DFT results

We ran r²SCAN+rVV10 on C₁₃H₁₈N₂O₇ (space group P1) and found that its hull distance is 207 meV atom⁻¹, its cohesion energy is 4.71 eV per atom and its density is 1.52 g/cm3.
When FrHg3Cl7 (space group C2/m) is calculated with r²SCAN+rVV10, the hull distance is 25 meV atom⁻¹, the density is 5.76 g/cm3 and the ΔHf (incl. SOC) is -1.109 eV per atom.
When FrBiMnCl6 (space group P312) is calculated with r²SCAN+U+rVV10, the hull distance is 38 meV atom⁻¹, the density is 3.67 g/cm3 and the ΔHf (incl. SOC) is -1.511 eV per atom.
We ran DFT (r2SCAN) on Ag4AlF7 (space group C2/m) and found that its hull distance is 47 meV atom⁻¹, its cohesion energy is 3.80 eV per atom and its density is 5.87 g/cm3.
When Cs₂Zr(IO₃)₆ (space group R3̄) is calculated with DFT (r2SCAN), the hull distance is 0.0 meV atom⁻¹, the cohesion energy is 3.39 eV per atom, the density is 4.86 g/cm3 and the ΔHf (incl. SOC) is -0.939 eV per atom.
Experimentally, SrF2 (Fm-3m) has a cohesive energy of 367.1 kcal/mol, or 5.306 eV per atom and a density of 4.24 g/cm³ (theoretical full density). We ran DFT (r2SCAN) on cubic SrF2 (space group Fm-3m) and found that its hull distance is 0.0 meV atom⁻¹, its cohesion energy is 5.42 eV per atom and its density is 4.30 g/cm3.
When Rb₆IBr₂Cl₃ (space group C2/m) is calculated with r²SCAN+rVV10, the hull distance is 14 meV atom⁻¹, the cohesion energy is 3.18 eV per atom, the density is 3.23 g/cm3 and the ΔHf (incl. SOC) is -2.070 eV per atom.
We ran r²SCAN+rVV10 on PbSnIBr₃ (space group Cmcm) and found that its hull distance is 76 meV atom⁻¹, its cohesion energy is 2.87 eV per atom, its density is 5.05 g/cm3 and its ΔHf (incl. SOC) is -0.743 eV per atom.
We ran r²SCAN+rVV10 on GaSF (space group P3m1) and found that its hull distance is 139 meV atom⁻¹, its cohesion energy is 3.95 eV per atom and its density is 3.51 g/cm3.
When Bi2TeS5 (space group Cmcm) is calculated with r²SCAN+rVV10, the hull distance is 122 meV atom⁻¹, the cohesion energy is 3.03 eV per atom, the density is 4.81 g/cm3 and the ΔHf (incl. SOC) is -0.079 eV per atom.
We ran r²SCAN+U+rVV10 on AgMnScBr₆ (space group P3̄1c) and found that its hull distance is 21 meV atom⁻¹ and its density is 4.65 g/cm3.
When Sr₃Cu₃(PO₄)₄ (space group P2₁/c) is calculated with r²SCAN+U, the hull distance is 0.0 meV atom⁻¹ and the density is 4.03 g/cm3.